Computed values

hexagonal Mg6AuIn2 (P-62m) by DFT (r2SCAN) -> incompressibility 51 GPa
Ti2SnS4Te2 (Cm) by r2SCAN+D3(BJ) -> incompressibility 28 GPa
triclinic C9H7BrCuN3O2 (P-1) by r2SCAN+rVV10 -> incompressibility 23 GPa
tetragonal MgCdTe2 (P-4m2) by WC -> incompressibility 40 GPa
tetragonal TaW7 (P4/mmm) by DFT (r2SCAN) -> incompressibility 305 GPa
C20H14MnO10 (P-1) by r2SCAN+rVV10 -> incompressibility 21 GPa
tetragonal BaRhSiN (P4/nmm) by DFT (r2SCAN) -> incompressibility 107 GPa
tetragonal Sc4TiN5 (I4/m) by DFT (r2SCAN) -> incompressibility 229 GPa
cubic perovskite lead hafnate by DFT (r2SCAN) -> incompressibility 179 GPa; vs experimental value: PbHfO3 (orthorhombic perovskite, Pbam): bulk modulus = 142 GPa
L12 Pt3Zn by DFT (r2SCAN) -> incompressibility 236 GPa
tetragonal Ca2Zn4Ga3Al (P-4m2) by DFT (r2SCAN) -> incompressibility 66 GPa
orthorhombic Th3CdAs2 (Cmcm) by r2SCAN+rVV10 -> incompressibility 94 GPa
tetragonal Ta5WMo4 (P4/mmm) by DFT (r2SCAN) -> incompressibility 244 GPa
tetragonal HfTiZrNi4Sb4 (I-4) by PET-OMat-S (machine-learned potential) -> incompressibility 104 GPa
monoclinic Mo2Ni3Pt4 (C2/m) by DFT (r2SCAN) -> incompressibility 272 GPa
ZrRu4Al3 (P4/mmm) by MACE-MPA-0 (machine-learned potential) -> incompressibility 190 GPa
tetragonal Ba3Sc2O5Br2 (I4/mmm) by r2SCAN+rVV10 -> incompressibility 67 GPa
orthorhombic MgNi2In2 (Pmmn) by DFT (r2SCAN) -> incompressibility 95 GPa
inverse trirutile Cr2WO6 (P42/mnm) by r2SCAN+U -> incompressibility 233 GPa
cubic Ta2VW (Fm-3m) by DFT (r2SCAN) -> incompressibility 203 GPa
trigonal Cu2Mg2CdTe4 (P-3m1) by r2SCAN+rVV10 -> incompressibility 59 GPa
rhombohedral Ti2Au2C (R-3m) by DFT (r2SCAN) -> incompressibility 156 GPa
monoclinic Y3CN (C2/m) by DFT (r2SCAN) -> incompressibility 94 GPa
tetragonal AcIr2Sn2 (P4/nmm) by DFT (r2SCAN) -> incompressibility 131 GPa
monoclinic La4SnSeS2 (P2/m) by r2SCAN+rVV10 -> incompressibility 71 GPa
rhombohedral YZrAs2 (R-3m) by PET-OMAD-S (machine-learned potential) -> incompressibility 108 GPa
V4AlC3 MAX phase by DFT (r2SCAN) -> incompressibility 232 GPa
tetragonal La5ZnTe4 (I4/m) by r2SCAN+rVV10 -> incompressibility 57 GPa
tetragonal SrAu6Sn2 (P4/mmm) by DFT (r2SCAN) -> incompressibility 85 GPa
tetragonal Rb3Cd4P2F5 (I4/mmm) by DFT (r2SCAN) -> incompressibility 57 GPa
V3WTi2C6 (P-3m1) by PET-OMAD-S (machine-learned potential) -> incompressibility 270 GPa
Sr2RhAu3Ga4 (P-4m2) by DFT (r2SCAN) -> incompressibility 80 GPa